Calculated properties

| Formula | Symmetry | Method | Remark | Result |
|---|---|---|---|---|
| FeSe2 | P63/mmc | PBE+D3(BJ) | - | cell volume 109.3 Å³; number of formula units Z 2 |
| BiTaS2 | P63/mmc | rev-vdW-DF2 | - | cell volume 168.8 Å³; number of formula units Z 2 |
| Nb8O | Fmmm | r2SCAN | - | cell volume (36 atoms) 606.2 Å³ |
| HgZnSeTe | P3m1 | PBEsol | - | cell volume 113.1 Å³; number of formula units Z 1; volume per atom 28.28 Å³ |
| Pb2ZnMoO6 | I4/m | PBEsol | - | cell volume 249.7 Å³; number of atoms in the cell 20 |
| MgSc2N | R-3m | PBEsol | - | cell volume (hexagonal axes, 12 atoms) 207.4 Å³; volume per atom 17.28 Å³ |
| WTa5Ti2 | P-4m2 | HSE06 | - | cell volume (8 atoms) 141.1 Å³ |
| Hf2ZrS6 | C2/m | PBE+D3(BJ) | - | cell volume 389.9 Å³; number of atoms in the cell 18 |
| AgCo3Al4 | P4/mmm | PBEsol | - | cell volume 99.36 Å³; number of formula units Z 1 |
| Ba3SnTi2O9 | P-3m1 | SevenNet-0 (machine-learned potential) | - | cell volume 204.5 Å³; number of atoms in the cell 15 |
| LuInF4 | C2/c | r2SCAN | - | cell volume (Z = 4) 426.2 Å³ |
| LiAsSeS | Cc | r²SCAN+rVV10 | - | cell volume 336.3 Å³; number of formula units Z 4 |
| RuPt5GeSi5 | Pm | PET-OMat-S (machine-learned potential) | - | cell volume (12 atoms) 178.3 Å³; volume per atom 14.86 Å³ |
| In2NiF4 | I4/mmm | CHGNet 0.3.0 (machine-learned potential) | not the ground state; doubtful: it relaxed to a cell whose proportions differ from the given one's by over 8% | cell volume 225.2 Å³; number of formula units Z 2; volume per atom 16.09 Å³ |
| Pd5Si2 | C2/c | MACE-MPA-0 (machine-learned potential) | - | cell volume 418.9 Å³; number of atoms in the cell 28 |
| AuI | P3221 | r2SCAN | - | cell volume (Z = 3) 216.6 Å³ |
| InGaPAs | Pmn21 | SevenNet-0 (machine-learned potential) | - | cell volume 198.3 Å³; number of formula units Z 2 |
| CaSO4 | P-43m | r2SCAN | - | cell volume (Z = 1) 79.08 Å³ |
| In3BrF2 | Pn-3m | r²SCAN+rVV10 | - | cell volume 796.3 Å³; number of atoms in the cell 24 |
| InAl2 | P-3m1 | PBEsol | - | cell volume (3 atoms) 58.73 Å³ |
| Ba2MgSeO6 | Fm-3m | SevenNet-l3i5 (machine-learned potential) | - | cell volume 527.4 Å³; number of atoms in the cell 40 |
| Ag2CdSnSe2Te2 | Fmm2 | PBEsol | - | cell volume 957.1 Å³; number of atoms in the cell 32 |
| La3MnGaS7 | P63 | r2SCAN | not the ground state | cell volume (Z = 2) 556.1 Å³; volume per atom 23.17 Å³ |
| HgCdS2 | P63mc | PET-OMAD-S (machine-learned potential) | - | cell volume 200.2 Å³; number of atoms in the cell 8 |